formula; functional; remark; result
Fm-3m MgO(100) on P4/nmm LaCuOSe(100); r2SCAN+rVV10; -; "work of separation 0.776 J m-2; minimum interfacial distance 2.21 Å; interfacial dipole -0.220 eV"
P2/c InNbO4(010) on Pnma BaI2(101); r2SCAN+rVV10; -; "work of separation 0.68 J m-2; minimum interfacial distance 2.61 Å"
Si₃N₄(10-10) [P31c]/ZnGeN₂(010) [Pna2₁]; r2SCAN+rVV10; -; "work of separation 2.48 J m-2; minimum interfacial distance 1.77 Å; interfacial dipole 1.82 eV"
R-3m Sb(0001) on F-43m AlP(110); r2SCAN+rVV10; this method failed a lab check: work of separation; work of separation 0.458 J m-2
MgF₂(101) [P4₂/mnm]/BeAl₂O₄(100) [Pnma]; r2SCAN+rVV10; -; "work of separation 1.63 J m-2; minimum interfacial distance 1.75 Å; interfacial dipole 0.654 eV"
Bi₂Al₄O₉(010) [Pbam]/SrTiO₃(110) [Pm-3m]; r2SCAN+rVV10; -; "work of separation 0.43 J m-2; minimum interfacial distance 2.24 Å; interfacial dipole -1.00 eV"
ZrSiS(001) [P4/nmm]/SrZrO₃(110) [Pm-3m]; r2SCAN+rVV10; this method failed a lab check: work of separation; work of separation 0.84 J m-2
TaMoN(001) [P4/nmm]/GaP(110) [F-43m]; r2SCAN+rVV10; this method failed a lab check: work of separation; work of separation 1.24 J m-2
GaSb(100) [F-43m]/BaZnOS(010) [Cmcm]; r2SCAN+rVV10; -; "work of separation 0.53 J m-2; minimum interfacial distance 2.42 Å; interfacial dipole 0.87 eV"
Hf(0001) [P6₃/mmc]/RbHoO₂(10-14) [R-3m]; r2SCAN+rVV10; this method failed a lab check: work of separation; work of separation 1.39 J m-2
Ir₂P(100) [Fm-3m]/CuTe(001) [Pmmn]; r2SCAN+rVV10; -; "work of separation 2.31 J m-2; minimum interfacial distance 2.55 Å; work function difference (film minus the substrate) 0.365 eV"
V₃B₂(110) [P4/mbm]/InOF(101) [Fddd]; r2SCAN+rVV10; this method failed a lab check: work of separation; work of separation 3.58 J m-2